Computed values

compound & space group & functional & result \\
\hline
Ga2InP3 & P3m1 & DFT-r2SCAN & unit cell volume 133.3 Å³; number of formula units Z 1 \\
famatinite Cu3SbS4 & I-42m & PET-MAD-S 1.6 (machine-learned potential) & unit cell volume (16 atoms) 309.9 Å³ \\
SnO2 & No. 152 & PBE+D3(BJ) & unit cell volume 147.7 Å³; number of formula units Z 3 \\
Cu3AuZn4 & No. 123 & r2SCAN+SOC & unit cell volume (Z = 1) 105.8 Å³; volume per atom 13.22 Å³ \\
CuGaBr4 & No. 5 & DFT (LDA) & unit cell volume (Z = 2) 314.2 Å³; volume per atom 26.19 Å³ \\
RbNa2NpBr6 & No. 146 & r2SCAN+rVV10 & unit cell volume (hexagonal axes) 1014 Å³; number of atoms in the cell 30 \\
LiGePSe & R3m & OFR2 & unit cell volume (hexagonal axes, Z = 3) 253.3 Å³ \\
Tl3GdP2S8 & No. 4 & r2SCAN+rVV10 & unit cell volume 700.3 Å³; number of atoms in the cell 28 \\
CdZnTe2 & No. 160 & Stillinger-Weber (force field) & unit cell volume (hexagonal axes) 372.2 Å³; number of formula units Z 3 \\
RbYS4 & No. 125 & r2SCAN+rVV10 & unit cell volume (Z = 2) 287.4 Å³; volume per atom 23.95 Å³ \\
In2TiSe3 & No. 11 & rev-vdW-DF2 & unit cell volume (12 atoms) 298.0 Å³; volume per atom 24.83 Å³ \\
Tm5Ir19P12 & P-62m & DFT-r2SCAN & unit cell volume (36 atoms) 541.4 Å³ \\
KHgSbS3 & No. 14 & r2SCAN+rVV10 & unit cell volume (24 atoms) 650.2 Å³ \\
C8H14O8 & P-1 & r2SCAN+rVV10 & unit cell volume 493.2 Å³; number of atoms in the cell 60 \\
La2Pt2Mg & No. 71 & DFT-HSE06 & unit cell volume 238.5 Å³; number of atoms in the cell 10 \\
BaBiCuS2Se & No. 63 & DFT-PBEsol & unit cell volume (24 atoms) 589.1 Å³; volume per atom 24.55 Å³ \\